Computed values

| Formula | Space group | System | Theory | Lowest optical phonon at the zone centre (negative if imaginary) [cm⁻¹] |
|---|---|---|---|---|
| orthorhombic TiNiGe | Pnma | under biaxial strain of -0.75% in the (001) plane | r²SCAN | 112.4 |